Computed values

Q: What does PET-MAD-S 1.6 (machine-learned potential) give for Ga4BP5 in I-4?
A: The isotropic shear modulus μ (Hill approximation) is 63.95 GPa, the E_VRH is 155.4 GPa, the C11 is 162.1 GPa, the C12 is 47.67 GPa, the C13 is 60.99 GPa and the C33 is 153.9 GPa.